Calculated properties

- MnFeCo2 (P4/mmm): r²SCAN bulk modulus 190 GPa
- La4Ge2SeS (P2/m): r2SCAN+rVV10 bulk modulus 65 GPa